DFT results

Crystal & Symmetry & Method & Result \\
\hline
Sr3AsP2 & P-62m & Boltzmann equation in r²SCAN & coherence fraction κ$_{C}$/(κ$_{P}$ + κ$_{C}$) at 300 K from r2SCAN BTE calculations 4.58 %; highest-to-lowest directional ratio of lattice thermal conductivity κ$_{l}$ at 300 K obtained by solving the BTE with r2SCAN force constants 1.04; lowest directional κ$_{L}$ at 300 K (r2SCAN, phonon BTE) 3.64 W/m·K; mean phonon Γ/ω at 300 K (r2SCAN BTE) 1.49 %; orientation-averaged phonon thermal conductivity at 300 K from r²SCAN Boltzmann transport calculations 3.69 W/m·K \\
BeSiS$_{3}$ & P$\bar{4}$2m & Boltzmann equation in r²SCAN & coherence fraction κ$_{C}$/(κ$_{P}$ + κ$_{C}$) at 300 K from r2SCAN BTE calculations 1.81 %; highest-to-lowest directional ratio of lattice thermal conductivity κ$_{l}$ at 300 K obtained by solving the BTE with r2SCAN force constants 1.11; smallest principal value of the lattice thermal conductivity tensor at 300 K calculated with the r²SCAN functional 11.9 W/m·K; mean phonon Γ/ω at 300 K (r2SCAN BTE) 0.60 %; orientation-averaged phonon thermal conductivity at 300 K from r²SCAN Boltzmann transport calculations 12.30 W/m·K \\
defect chalcopyrite ZnGa2Se4 & I-4 & Boltzmann equation in r²SCAN+rVV10 & coherence fraction κ$_{C}$/(κ$_{P}$ + κ$_{C}$) at 300 K from r2SCAN BTE calculations 0.67 %; highest-to-lowest directional ratio of lattice thermal conductivity κ$_{l}$ at 300 K obtained by solving the BTE with r2SCAN force constants 1.30; lowest directional κ$_{L}$ at 300 K (r2SCAN, phonon BTE) 7.82 W/m·K; mean phonon Γ/ω at 300 K (r2SCAN BTE) 0.69 %; orientation-averaged phonon thermal conductivity at 300 K from r²SCAN Boltzmann transport calculations 8.60 W/m·K; direction-averaged lattice thermal conductivity κ$_{L}$ for 20 nm grains at 300 K from dispersion-corrected r2SCAN 2.083 W/m·K \\
HoMoN$_{2}$ & Pnma & Boltzmann equation in r²SCAN & coherence fraction κ$_{C}$/(κ$_{P}$ + κ$_{C}$) at 300 K from r2SCAN BTE calculations 0.75 %; mean fractional phonon linewidth ⟨Γ/ω⟩ at T = 300 K from r²SCAN 0.6 % \\
BiScS$_{3}$ & R3c & Boltzmann equation in r²SCAN & coherence fraction κ$_{C}$/(κ$_{P}$ + κ$_{C}$) at 300 K from r2SCAN BTE calculations 16.47 %; highest-to-lowest directional ratio of lattice thermal conductivity κ$_{l}$ at 300 K obtained by solving the BTE with r2SCAN force constants 1.23; lowest directional κ$_{L}$ at 300 K (r2SCAN, phonon BTE) 2.07 W/m·K; mean phonon Γ/ω at 300 K (r2SCAN BTE) 3.78 %; Tr(κ$_{L}$)/3 (r2SCAN, T = 300 K) 2.23 W/m·K \\
LiMnHfSe$_{4}$ & Imma & Boltzmann equation in r²SCAN & coherence fraction κ$_{C}$/(κ$_{P}$ + κ$_{C}$) at 300 K from r2SCAN BTE calculations 8.97 %; mean fractional phonon linewidth ⟨Γ/ω⟩ at T = 300 K from r²SCAN 4.4 % \\
Au$_{2}$InGaO$_{4}$ & P$\bar{3}$m1 & Boltzmann equation in r²SCAN & coherence fraction κ$_{C}$/(κ$_{P}$ + κ$_{C}$) at 300 K from r2SCAN BTE calculations 1.27 %; highest-to-lowest directional ratio of lattice thermal conductivity κ$_{l}$ at 300 K obtained by solving the BTE with r2SCAN force constants 1.80; lowest directional κ$_{L}$ at 300 K (r2SCAN, phonon BTE) 11.90 W/m·K; mean phonon Γ/ω at 300 K (r2SCAN BTE) 1.98 %; Tr(κ$_{L}$)/3 (r2SCAN, T = 300 K) 15.1 W/m·K \\